Simulation summary

Q: What does DFT (PBEsol) give for zinc-blende CdS (F-43m)?
A: The average lattice thermal conductivity of the isotopically pure crystal at room temperature is 16.52 W m-1 K-1.